DFT results

Ta₂Co₆B (Fm3̄m) was studied in PBEsol, Reuss's bound at 300 K, where its bulk modulus in the Reuss approximation at 300 K calculated with the PBEsol functional equals 267.8 GPa.